Simulation summary

When TaBa2N3 (C2/c) is calculated with r²SCAN, the mean phonon frequency ⟨ω⟩ for Ba atoms is 94 cm-1, the mean phonon frequency ⟨ω⟩ for Ta atoms is 187 cm-1 and the mean phonon frequency ⟨ω⟩ for N atoms is 431 cm-1.
When KHgI3 (potassium triiodomercurate) (Pna21) is calculated with r2SCAN+rVV10, the mean phonon frequency ⟨ω⟩ for K atoms is 93 cm-1, the mean phonon frequency ⟨ω⟩ for Hg atoms is 58 cm-1 and the mean phonon frequency ⟨ω⟩ for I atoms is 68 cm-1.
When CaIrB2O6 (R-3) is calculated with r²SCAN, the mean phonon frequency ⟨ω⟩ for Ca atoms is 215 cm-1, the mean phonon frequency ⟨ω⟩ for Ir atoms is 195 cm-1, the mean phonon frequency ⟨ω⟩ for B atoms is 871 cm-1 and the mean phonon frequency ⟨ω⟩ for O atoms is 516 cm-1.
When Rb2V3O8 (P4bm) is calculated with r2SCAN+U, the mean phonon frequency ⟨ω⟩ for Rb atoms is 73 cm-1, the mean phonon frequency ⟨ω⟩ for V atoms is 391 cm-1 and the mean phonon frequency ⟨ω⟩ for O atoms is 422 cm-1.